Calculated properties

1. NdCu3Ru4O12 (Im-3): r²SCAN bulk modulus 237 GPa
2. Cu2AlTlSe4 (#82): PBEsol bulk modulus 64 GPa